First-principles data

N-type conduction in Hf2N2Se (space group P63/mmc) was studied in HSE06 + SOC, where its 600 K Seebeck coefficient when doped to 1e+18 carriers per cubic centimeter equals -535 uV/K, its 600 K Seebeck coefficient when doped to 1e+19 carriers per cubic centimeter equals -339 uV/K, its 600 K Seebeck coefficient when doped to 1e+20 carriers per cubic centimeter equals -155 uV/K and its 600 K Seebeck coefficient when doped to 1e+21 carriers per cubic centimeter equals -44 uV/K. LaPS (space group Pnma) was studied in r2SCAN (remark: may be too low, without LO-TO splitting), where its phonon cutoff frequency equals 373 cm⁻¹. Within r²SCAN+rVV10 with HSE06 band edges, the P(Si) defect in Tl2SiS3 (space group P-1) (in the growth regime where the defect forms most readily) is found to have an energy of defect formation with the Fermi level at the gap centre of 0.69 eV. Mg5(BO3)3F (space group Pnma) was studied in r2SCAN, where its dE_g/dP equals 68.3 meV/GPa, its computed volume deformation potential of the band gap aV equals -8.98 eV, its computed hydrostatic deformation potential of the lowest direct gap (dE/d ln V) equals -8.58 eV and its bulk modulus −V(∂P/∂V) equals 132 GPa. Within r2SCAN, MgNbRhZn (space group F-43m) is found to have an average volume per atom of 15.6 Å³ per atom. Within G0W0+BSE, C3H12AlN (space group R3m) is found to have a binding energy Eb of the lowest-energy direct exciton of 2.006 eV, an EX (lowest bright state) of 7.267 eV and a n at 589 nm including e–h interaction of 1.553. BaNi2Ga (space group P63/mmc) was studied in r2SCAN, where its average QTAIM charge of Ba equals 1.15 e, its average QTAIM charge of Ni equals -0.50 e and its average QTAIM charge of Ga equals -0.14 e. Within r2SCAN, ZrCu2Zn (space group P63/mmc) (remark: metallic, and in good metals electrons carry most of the heat) is found to have a K/G of 2.40, a longitudinal sound velocity vL of 5.18 km/s, a shear wave velocity of 2.68 km/s, a Debye-averaged speed of sound of 3.00 km/s, a Debye temperature TD of 362 K and a κL,min of 0.96 W/(m K).